formula & symmetry & theory & result \\
\hline
Pb3LaO4Cl & I4mm & r2SCAN+rVV10 & unit cell volume 358.4 Å³; number of formula units Z 2 \\
SrMgCo$_2$Si$_2$ & No. 164 & r2SCAN+rVV10 & unit cell volume 102.5 Å³; number of formula units Z 1 \\
Ti2P4Te & P-6m2 & PW91 & unit cell volume 175.4 Å³; number of atoms in the cell 7 \\
SrCaHf2O6 & I-42m & MACE-MPA-0 (machine-learned potential) & unit cell volume 270.8 Å³; number of formula units Z 2 \\
hcp Re & P63/mmc & PBEsol & unit cell volume (2 atoms) 29.11 Å³ \\
ordered Ta$_{0.5}$Nb$_{0.5}$C & No. 123 & optB86b-vdW & unit cell volume (4 atoms) 44.99 Å³; volume per atom 11.25 Å³ \\
NbO-type molybdenum mononitride & - & HSE06 & unit cell volume 67.16 Å³; number of formula units Z 3 \\
LaMn$_2$C$_3$ & No. 63 & r²SCAN & unit cell volume (Z = 4) 313.2 Å³ \\
CaIr$_2$SiGe & No. 107 & LDA & unit cell volume 167.4 Å³; number of formula units Z 2; volume per atom 16.74 Å³ \\
LaCo$_2$Ge$_2$ & No. 129 & r²SCAN & unit cell volume 171.2 Å³; number of formula units Z 2 \\
As2Se2S & P21 & r2SCAN+rVV10 & unit cell volume 264.8 Å³; number of formula units Z 2 \\
RbCs2Bi & Fm-3m & r²SCAN & unit cell volume (Z = 4) 812.4 Å³; volume per atom 50.77 Å³ \\
ordered In$_{0.4}$Ga$_{0.6}$Sb$_{0.2}$As$_{0.8}$ & No. 160 & LDA & unit cell volume (hexagonal axes) 765.3 Å³; number of atoms in the cell 30 \\
wurtzite Si$_{0.5}$Ge$_{0.5}$ & - & PET-MAD-S 1.6 (machine-learned potential) & unit cell volume 85.65 Å³; number of atoms in the cell 4 \\
K$_2$CeAlSi$_4$O$_{12}$ & No. 15 & r2SCAN+U & unit cell volume 2470 Å³; number of formula units Z 8 \\
Fe2MnGa & P21/m & r²SCAN & unit cell volume (Z = 2) 101.5 Å³; volume per atom 12.69 Å³ \\
MgZn$_3$C$_4$N$_8$ & No. 166 & r²SCAN & unit cell volume (hexagonal axes) 511.5 Å³; number of formula units Z 3 \\
ZrTiPtS$_6$ & No. 156 & HSE06+D3(BJ) & unit cell volume 170.8 Å³; number of formula units Z 1 \\
AlSiCN & No. 160 & r²SCAN & unit cell volume (hexagonal axes, 24 atoms) 249.4 Å³; volume per atom 10.39 Å³ \\
rocksalt lanthanum nitride & - & SevenNet-l3i5 (machine-learned potential) & unit cell volume (8 atoms) 149.5 Å³ \\
neptunium triiodide (NpI$_3$) & No. 176 & HSE06 & unit cell volume 309.7 Å³; number of formula units Z 2 \\
RbK2Ba2Bi3 & I-42m & r2SCAN+rVV10 & unit cell volume (32 atoms) 1393 Å³ \\
TiRu6Al5 & Cmmm & optPBE-vdW & unit cell volume 331.6 Å³; number of atoms in the cell 24 \\
YTaN$_2$ & No. 194 & r²SCAN & unit cell volume 96.43 Å³; number of formula units Z 2 \\
Ra5Ba & Cmmm & r²SCAN & unit cell volume (Z = 2) 854.5 Å³ \\
tungsten digermanide (WGe$_2$) & No. 139 & r²SCAN & unit cell volume (6 atoms) 90.39 Å³; volume per atom 15.06 Å³ \\
LaAsS & No. 139 & r²SCAN & unit cell volume 285.0 Å³; number of atoms in the cell 12 \\
Co4Al4SiGe & C2/m & N12 & unit cell volume 255.9 Å³; number of atoms in the cell 20 \\
Pb$_3$HfNb$_2$O$_9$ & No. 65 & LDA & unit cell volume (Z = 2) 397.7 Å³ \\
Zr$_5$AlSi$_2$N & No. 15 & r²SCAN & unit cell volume (36 atoms) 627.8 Å³ \\
AlBPSb & Pm & r²SCAN & unit cell volume (8 atoms) 154.6 Å³ \\
CsCl-type rhodium aluminide & - & optB86b-vdW & unit cell volume (Z = 1) 26.64 Å³; volume per atom 13.32 Å³ \\